r2SCAN+U predicts that rhombohedral cobalt manganese oxide CoMn₃O₈ [R3̄m] has a me* of 4.00 mₑ.
LDA predicts that orthorhombic ordered MgSe₀.₁₂₅Te₀.₈₇₅ [Pmm2] (+3% uniaxial strain parallel to [010]) has a me* of 0.16 mₑ.
r²SCAN predicts that La2SbS5Br [Pnma] has a me* of 0.27 mₑ.
r²SCAN gives normal spinel magnesium aluminium oxide (-1% (110) biaxial strain) a me* of 0.40 mₑ.
r2SCAN+rVV10 predicts that Rb6AuBr5 [C2/m] has a me* of 1.50 mₑ.
r2SCAN+D3(BJ) predicts that triclinic C₁₂H₁₂N₂Te₂ [P1̄] (-1.2% uniaxial strain parallel to [001]) has a me* of 1.35 mₑ.
r²SCAN gives rhombohedral tristrontium tungstate (Sr₃WO₆) [R3̄] a me* of 1.60 mₑ.
r²SCAN predicts that monoclinic lithium magnesium ruthenium oxide Li₃Mg₂RuO₆ [C2/m] has a me* of 5.30 mₑ.